C (No. 227), substitutional B neighboring substitutional P by HSE => binding energy (positive if they attract) (Fermi level at the valence band's top) 0.90 eV, binding energy (positive if they attract) (Fermi level at mid-gap) 0.90 eV, binding energy (positive if they attract) (Fermi level at the conduction band's bottom) 0.42 eV, binding energy (positive if they attract) (between neutral defects) 5.72 eV
monoclinic HfO2, substitutional Ba on the Hf site neighboring a vacancy on the O sublattice by HSE (remark: the host may rearrange around Ba_Hf–v_O(+2); a lower state of Ba_Hf–v_O(+2) may be missing; the host may rearrange around Ba_Hf(+1); a lower state of Ba_Hf(+1) may be missing) => binding energy (positive if they attract) (Fermi level at the host's own trapped hole's level) 1.07 eV
beta-Si3N4 (P63/m), interstitial O next to interstitial O by PBE0 (remark: O_i–O_i can rearrange into a lower defect) => binding energy (positive if they attract) (O_i(0) + O_i(0) → O_i–O_i(0)) 1.26 eV, binding energy (positive if they attract) (O_i(-1) + O_i(0) → O_i–O_i(-1)) 1.83 eV
rhombohedral LaAlO3 (R-3c), Ca on La's site next to Si on Al's site by PBE0 => binding energy (positive if they attract) (Ca_La(0) + Si_Al(+1) → Ca_La–Si_Al(+1)) 0.03 eV, binding energy (positive if they attract) (Ca_La(-1) + Si_Al(+1) → Ca_La–Si_Al(0)) 0.15 eV
monoclinic Ga2O3, substitutional C on the O site neighboring H in an interstitial position by HSE (remark: the host may rearrange around C_O(+2)) => binding energy (positive if they attract) (C_O(+2) + H_i(+1) → C_O–H_i(+3)) 0.21 eV
m-ZrO2, substitutional Si on the Zr site neighboring substitutional Y on the Zr site by PBE0 (remark: some electrons of Si_Zr–Y_Zr(-3) may be the host's own; some electrons of Si_Zr(-2) may be the host's own) => binding energy (positive if they attract) (Si_Zr(-2) + Y_Zr(-1) → Si_Zr–Y_Zr(-3)) -0.13 eV
anatase TiO2, substitutional Mg on the Ti site neighboring substitutional Y on the Ti site by HSE (remark: the host may rearrange around Mg_Ti–Y_Ti(+1); a lower state of Mg_Ti–Y_Ti(+1) may be missing; the host may rearrange around Y_Ti(+1)) => binding energy (positive if they attract) (Mg_Ti(0) + Y_Ti(+1) → Mg_Ti–Y_Ti(+1)) 0.92 eV
α-Al2O3, substitutional La on the Al site neighboring substitutional Y on the Al site by HSE => binding energy (positive if they attract) (Fermi level at the valence band's top) 0.01 eV, binding energy (positive if they attract) (Fermi level at mid-gap) 0.16 eV, binding energy (positive if they attract) (between neutral defects) 0.16 eV